Computed values

r2SCAN predicts that CaY2ScS4 (space group P2/m) has a plasma frequency of 4.82 eV, a rms Fermi velocity of 6.67 ×10⁵ m/s, a resistivity times mean free path of 15.0 ×10⁻¹⁶ Ω m², a lowest plasma frequency of 4.59 eV, a highest plasma frequency of 5.04 eV and a resistivity times mean free path along best axis of 14.0 ×10⁻¹⁶ Ω m².
HSE06 gives SrEuCu2S2F2 (space group P4mm) a calculated least direct gap of 2.30 eV.
r²SCAN+rVV10 with HSE06 band edges predicts that In(101) on top of In2O3(110) (bixbyite structure) has an electron barrier of -0.23 eV.
r2SCAN gives CaMgZn17 (space group R3m) a mean Bader basin volume (Ca) of 13.7 Å³, a mean Bader basin volume (Mg) of 7.4 Å³ and a mean Bader basin volume (Zn) of 16.1 Å³.
r²SCAN+rVV10 with HSE06 band edges predicts that SrHfO3(001) (Pnma) with a ZnGa2O4(110) (Fd-3m) overlayer, fit 2 has a valence offset (film less substrate) of 0.0205 eV and a conduction offset (film less substrate) of -1.30 eV.
PBEsol+U predicts that Sr2CrNbO6 (space group Fm-3m) (no spin) (remark: doubtful: it includes the strain energy of another functional's geometry) has an energy relative to the ferromagnetic start of 2968 meV per Cr atom.
evGW0@r²SCAN gives SnGeSTe (space group R3m) (+1.6% biaxial strain in the (0001) plane) (remark: doubtful: the gap is so narrow that the bands may be crossed or inverted) a calculated band gap of 0.0 eV.
r²SCAN+rVV10 predicts that KMgSb (space group P4/nmm) (at 600 K) has a lattice thermal conductivity of 2.0 W/(m K), an isotopically pure lattice thermal conductivity of 2.0 W/(m K), a lattice thermal conductivity in 100 nm grains of 1.6 W/(m K), a lattice thermal diffusivity of 1.5 mm²/s, an isochoric heat capacity of 1.30 MJ/(m³ K) and a heat capacity weighted anharmonic linewidth percent of frequency of 3.3.
r2SCAN gives VFeNiIr (space group Pmmm) a formation energy of -0.3 eV/atom.
r2SCAN gives Li2CdIrF8 (space group Cmmm) a nearest neighbours (Ir–F) of 1.91 Å, a nearest neighbours (Li–F) of 1.93 Å and a nearest neighbours (Cd–F) of 2.11 Å.
PBEsol gives Cu3As2O8 (space group P-1) (remark: not the ground state) a net magnetic moment of 0.2 μB/atom.
r²SCAN+rVV10 gives AuSnTe3 (space group P-1) a density of 7.17 g/cm³.
r²SCAN+rVV10 predicts that MnPo (space group P4/nmm) has a largest atomic moment of 4.27 μB, a magnetisation of 0.00 T and a lead of parallel spins over the best other order of -309 meV per magnetic atom.
r²SCAN + SOC predicts that ZnInF5·7H2O (space group P-1) has a r2SCAN gap with the coupling of 4.88 eV.
In experiments on ZnCr2O4 (Fd-3m), the formation enthalpy is -1548.1 kJ/mol (298 K). PBEsol predicts that zincochromite (zinc chromite) has a formation energy of -1.9 eV/atom.
r²SCAN+D4 predicts that BaCaBiBr (space group R-3m) has a volume of 39 Å³/atom.
r2SCAN gives PaPSe (space group I4/mmm) a sizes of spin moments (with spin-orbit coupling, Pa) of 0.02 μB.
r²SCAN+rVV10 gives vanadium-site Zr (Zr_V) in Ta2V3Mo (space group R-3m) (1 in 12) (remark: doubtful: the average over energy may be far from the value at the Fermi level itself, and can even change the other way) a density of states within about 0.4 eV of the Fermi level of 0.753 states/eV per atom.
r2SCAN predicts that MnAs3 (space group Im-3) has a net magnetic moment of 0.0 μB/atom.
HSE06 predicts that TiAu3 (space group I4/mmm) has a calculated band gap of 0.0 eV.
HSE06 predicts that Mg4Hg11TiSe16 (space group I-42m) has a calculated band gap of 0.0 eV.
r2SCAN predicts that HoTiSi (space group P4/nmm) has an interband ε2 (3 eV) of 12 and an interband ε2 (5 eV) of 6.6.
r2SCAN gives palladium diarsenide (space group Pa-3) a phonon energy below which half of the resistivity at 77 K lies of 15 meV.
r2SCAN gives KAu4In2 (space group I4/mcm) a nearest neighbours (Au–Au) of 2.78 Å, a nearest neighbours (Au–In) of 2.82 Å and a nearest neighbours (K–Au) of 3.40 Å.
r2SCAN predicts that Ca2Pt9Ge3 (space group C2/c) has a bulk modulus of 173 GPa.
MS2 predicts that Cs3SO4H (space group P-43m) has a volume of 24 Å³/atom.
r2SCAN gives a neutral Ni vacancy defect (Vac_Ni) in D011 nickel trialuminide (Ni-rich) a unrelaxed formation energy of 2.51 eV and a change of net moment of 0.0 μB.
r²SCAN+rVV10 shifted to the HSE06 gap gives CdIn2NpCl8 (space group P2/m) a refractive index at 589 nm (along b) of 2.05, a refractive index at 589 nm (nearly perpendicular to the ab plane) of 2.09 and a refractive index at 589 nm (at 3° from a) of 2.39.
When N2 (cubic, molecular centres on fcc lattice, Pa-3) is measured, a = 5.67 Å (20 K). When N2 (solid, Pa-3) at ambient pressure is measured, the density is 1.026 g/cm³ (solid at low temperature). HSE06+D3 gives alpha-nitrogen (space group Pa-3) (at 8 GPa) a lattice constant a of 4.735 Å, a density of 1.753 g/cm³, a mean distance to the nearest neighbour of 1.099 Å, a shortest distance from N to its first shell of neighbours of 1.099 Å, a longest distance from N to its first shell of neighbours of 1.099 Å and a change in volume of -37.77 %.
PBEsol predicts that In-site Pb (Pb_In) in Y4Zn3In (space group R-3m) (1 in 4) has a density of states within about 0.4 eV of the Fermi level of 0.790 states/eV per atom.
PBEsol predicts that Zr7TiNi4 (space group Imma) has a bulk modulus of 131 GPa.
r²SCAN+rVV10 gives C8H10BrNO (space group P-1) a mean on site force constant (C) of 797 N/m, a mean on site force constant (H) of 228 N/m, a mean on site force constant (O) of 452 N/m, a mean on site force constant (N) of 914 N/m and a mean on site force constant (Br) of 35 N/m.